First-principles data

LaZnSb (P6$_{3}$/mmc) was studied in PET-MAD-S 1.6 (machine-learned potential) (remark: doubtful: it relaxed to a cell whose proportions differ from the given one's by over 8%), where its unit cell volume equals 311.6 Å³ and its number of formula units Z equals 4.

Within DFT (PBE), CsRbO (F$\bar{4}$3m) is found to have a unit cell volume (12 atoms) of 354.2 Å³.

Zn$_{4}$SSe$_{3}$ (R3m) was studied in PW91, where its unit cell volume (hexagonal axes) equals 554.5 Å³ and its number of formula units Z equals 3.

Cd(IO$_{3}$)$_{2}$ (Cc) was studied in r²SCAN+rVV10, where its unit cell volume (36 atoms) equals 512.6 Å³ and its volume per atom equals 14.24 Å³.

Within r²SCAN+U, FePO$_{4}$ (I4$_{1}$/amd) is found to have a unit cell volume of 235.2 Å³ and a number of formula units Z of 4.

Within PET-MAD-S 1.6 (machine-learned potential), LaIr$_{3}$Si$_{2}$ (P6/mmm) is found to have a unit cell volume (6 atoms) of 101.1 Å³ and a volume per atom of 16.86 Å³.

Within Stillinger-Weber (force field), ordered Cd$_{0.4}$Hg$_{0.6}$Se$_{0.4}$Te$_{0.6}$ (Imm2) is found to have a unit cell volume (20 atoms) of 627.0 Å³.

ScAuGe (P6$_{3}$mc) was studied in r2SCAN meta-GGA, where its unit cell volume equals 111.9 Å³ and its number of formula units Z equals 2.

Within r2SCAN meta-GGA, TaMo$_{2}$ (I4/mmm) is found to have a unit cell volume of 97.92 Å³ and a number of formula units Z of 2.

ZrCl4 (P2/c) was studied in r2SCAN meta-GGA, where its unit cell volume equals 294.4 Å³ and its number of formula units Z equals 2.

CsRbPdS$_{2}$ (Imm2) was studied in r²SCAN+SOC, where its unit cell volume (Z = 2) equals 280.6 Å³.

Within r2SCAN meta-GGA, CaTiO3 (Cmcm) is found to have a unit cell volume of 447.2 Å³ and a number of formula units Z of 8.

Within DFT (PBEsol), CrPd$_{9}$Au$_{2}$ (I4/mmm) is found to have a unit cell volume of 710.5 Å³ and a number of atoms in the cell of 48.

spinel CdIn2O4 (Fd-3m) was studied in HSEsol, where its unit cell volume equals 756.0 Å³, its number of formula units Z equals 8 and its volume per atom equals 13.50 Å³.

Within vdW-DF3-opt1, C$_{4}$H$_{12}$F$_{4}$O$_{2}$Se$_{2}$Sn$_{2}$ (P$\bar{1}$) is found to have a unit cell volume (26 atoms) of 298.9 Å³.

Within PET-OMat-S (machine-learned potential), Nd2CoO4 (Fmmm) (remark: not the ground state) is found to have a unit cell volume (Z = 4) of 360.6 Å³.

Within r2SCAN meta-GGA, Cs$_{2}$RbTl$_{3}$I$_{6}$ (C2/m) is found to have a unit cell volume of 1194 Å³ and a number of formula units Z of 2.

Within r2SCAN meta-GGA, YPt$_{2}$Si (Cmcm) is found to have a unit cell volume of 277.1 Å³ and a number of formula units Z of 4.

Within HSEsol, PbCu2O2 (C2/c) is found to have a unit cell volume of 294.2 Å³, a number of atoms in the cell of 20 and a volume per atom of 14.71 Å³.

Within PET-MAD-S 1.6 (machine-learned potential), Rb4BeAsP (R3m) is found to have a unit cell volume (hexagonal axes, 21 atoms) of 776.4 Å³ and a volume per atom of 36.97 Å³.

BaIn$_{3}$Bi$_{2}$ (C2/m) was studied in rev-vdW-DF2, where its unit cell volume equals 805.0 Å³, its number of formula units Z equals 4 and its volume per atom equals 33.54 Å³.

cubic SrTiO$_{3}$ was studied in PBEsol+U, where its unit cell volume (Z = 1) equals 60.38 Å³.

V$_{2}$O$_{5}$ (Pnma) was studied in DFT (PBEsol), where its unit cell volume equals 363.0 Å³ and its number of formula units Z equals 4.

Zr$_{4}$Ti$_{2}$AgIn (Pm) was studied in r2SCAN meta-GGA, where its unit cell volume (Z = 1) equals 162.9 Å³.